Zr3GeN (space group Cmcm), (100) surface, ending in Zr3GeN over Zr3GeN
functional: DFT (r2SCAN)
work function φ: 3.23 eV

Mg3La intermetallic, (0001)-oriented film, about 8 Å thick, with Ca for the outermost La
functional: DFT (PBEsol)
work function φ: 3.40 eV

Nb3C (niobium carbide) (space group Pmmn, orthorhombic), (031) surface
functional: DFT (r2SCAN)
work function φ: 3.82 eV

Ca3Ga4Ge2 (calcium gallium germanide) (space group C2/m, monoclinic), (201) surface, outermost layer a half-occupied layer of Ca, subsurface Ga
functional: DFT (r2SCAN)
work function φ: 3.12 eV

TiTa5C3 (titanium tantalum carbide) (space group C2/m, monoclinic), (001) surface, outermost layer Ta, subsurface Ta2C and Ta
functional: DFT (r2SCAN)
work function φ: 4.67 eV

fluorite-type PtSn2 (space group Fm-3m), (111) surface
functional: DFT (r2SCAN)
work function φ: 4.27 eV

(001) ordered W0.5Mo2.5Al surface (space group P-4m2, tetragonal), outermost layer Mo, subsurface Mo2Al
functional: DFT (r2SCAN)
work function φ: 4.12 eV

Fe2Al9 intermetallic (space group P21/c, monoclinic), (111) surface
functional: DFT (r2SCAN)
work function φ: 4.11 eV

BaPt4In6 intermetallic (space group I-42m, tetragonal), (001) surface, 5.0 Å film
functional: r²SCAN+SOC
work function φ: 4.15 eV

ScTi2Mo2Tc2 intermetallic (space group R-3m, rhombohedral), (21-37) surface
functional: DFT (r2SCAN)
work function φ: 3.68 eV

(111) L12 Fe3Ge surface
functional: DFT (r2SCAN)
work function φ: 4.65 eV

Ca4ScZn5 (space group P4/mmm), (100) surface, ending in Ca4Sc over 5 Zn
functional: DFT (r2SCAN)
work function φ: 2.99 eV

Ni2FeSe4 (nickel iron selenide) (space group C2/m, monoclinic), (100) surface, outermost layer Ni, subsurface Se
functional: DFT (r2SCAN)
work function φ: 5.58 eV

Nb3VS6 (niobium vanadium sulfide) (space group P6322, hexagonal), (0001) surface
functional: DFT (r2SCAN)
work function φ: 3.89 eV

Ca3Zn8 intermetallic (space group Immm, orthorhombic), (001) surface, outermost layer Zn, subsurface Zn and Ca
functional: DFT (r2SCAN)
work function φ: 3.79 eV

ThFe3Al2 intermetallic (space group P6/mmm, hexagonal), (20-21) surface
functional: DFT (r2SCAN)
work function φ: 3.83 eV

Ho2Rh3Si5 (space group Ibam), (021) surface
functional: DFT (r2SCAN)
work function φ: 4.29 eV

ScTaB4 (space group P6/mmm), (0001) surface
functional: DFT (r2SCAN)
work function φ: 3.39 eV

BiZr2O2 (bismuth zirconium oxide) (space group I4/mmm, tetragonal), (101) surface, outermost layer Zr, subsurface O
functional: DFT (r2SCAN)
work function φ: 2.42 eV

Ti3Rh2Pt intermetallic (space group Cmmm, orthorhombic), (010) surface, outermost layer TiRh, subsurface TiRh
functional: DFT (r2SCAN)
work function φ: 4.27 eV

BaPtZn3 intermetallic (space group Cmc21, orthorhombic), (010) surface, 12.0 Å film
functional: DFT (PBEsol)
work function φ: 3.00 eV

(151) HoGeSi surface (space group Cmcm, orthorhombic)
functional: DFT (r2SCAN)
work function φ: 3.52 eV

YPdGa2 intermetallic (space group Cmcm, orthorhombic), (010) surface, 5.0 Å film
functional: DFT (r2SCAN)
work function φ: 3.40 eV

SrLa3Cr4O12 (strontium lanthanum chromium oxide) (space group Cm, monoclinic), (11-1) surface, outermost layer 0.5 O (out of 2 O), subsurface SrLa
functional: DFT (r2SCAN)
work function φ: 3.01 eV